Simulation summary

ordered Sr0.75Ca0.25SnO3 (Pm, no. 6) by DFT (r2SCAN) → lattice vibrational entropy at 50 K 6.5 J/(mol K), lattice vibrational entropy at 100 K 27.0 J/(mol K), lattice vibrational entropy at 200 K 71.5 J/(mol K), lattice vibrational entropy at 298 K 108.5 J/(mol K), lattice vibrational entropy at 600 K 185.5 J/(mol K), lattice vibrational entropy at 1000 K 246.5 J/(mol K)
LiUN2 (I41/amd) by DFT (r2SCAN) → heat capacity at constant volume (50 K) 11.2 J/(mol K), heat capacity at constant volume (100 K) 32.8 J/(mol K), heat capacity at constant volume (200 K) 66.0 J/(mol K), heat capacity at constant volume (298 K) 80.8 J/(mol K), heat capacity at constant volume (600 K) 94.4 J/(mol K), heat capacity at constant volume (1000 K) 97.6 J/(mol K)